crystal & space group & method & Poisson ratio & crystallographic density D_x [g/cm^3] & bulk modulus (K) [GPa] \\
\hline
AsNi₅Sb & P4/mmm & DFT-r2SCAN & 0.39 & 9.07 & 179 \\